Co1 F6 Mg1 Pb1 (P-31c) was studied in DFT-HSE06, where its highest Co on-site moment magnitude within atom-centered spheres equals 2.66 μB. K6MnF8 (Fm-3m) was studied in DFT-HSE06, where its highest Mn on-site moment magnitude within atom-centered spheres equals 4.30 μB.